DFT results

Mg4Ir2Au (space group I4/mmm) by DFT (r2SCAN) → energy above hull (E_hull) 60 meV/atom, E_coh 3.89 eV per atom, N(EF) 0.28 per eV per atom, unenhanced Sommerfeld coefficient γ 4.69 mJ/(mol K²), density 9.22 g/cm³, DFT+SOC formation energy -0.377 eV per atom
La4PtAg (space group F-43m) by DFT (r2SCAN) → energy above hull (E_hull) 21 meV/atom, E_coh 4.58 eV per atom, N(EF) 1.06 per eV per atom, unenhanced Sommerfeld coefficient γ 14.94 mJ/(mol K²), density 7.83 g/cm³, DFT+SOC formation energy -0.533 eV per atom
intermetallic CoNiZn4 (space group Cmmm, no. 65) by DFT (r2SCAN) → energy above hull (E_hull) 101 meV/atom, E_coh 2.60 eV per atom, N(EF) 0.42 per eV per atom, unenhanced Sommerfeld coefficient γ 6.00 mJ/(mol K²), density 7.20 g/cm³
PaHICl (space group R3m, no. 160) by r2SCAN+rVV10 → energy above hull (E_hull) 11 meV/atom, E_coh 4.26 eV per atom, N(EF) 0.05 per eV per atom, unenhanced Sommerfeld coefficient γ 0.52 mJ/(mol K²), density 6.81 g/cm³, DFT+SOC formation energy -1.249 eV per atom